Calculated properties

| formula | symmetry | functional | result |
|---|---|---|---|
| δ-WN | P-6m2, #187 | PET-OMat-S (machine-learned potential) | cell volume V 20.73 Å³; number of atoms in the cell 2; volume per atom 10.36 Å³ |
| Er(OH)Se | Pnnm, #58 | r²SCAN+rVV10 | cell volume V (Z = 8) 499.8 Å³; volume per atom 15.62 Å³ |
| Ba2GeSe | C2/m, #12 | DFT (r2SCAN) | cell volume V 590.7 Å³; number of formula units Z 4 |
| PtHg2 | P4/mmm, #123 | SCAN | cell volume V 65.64 Å³; number of atoms in the cell 3 |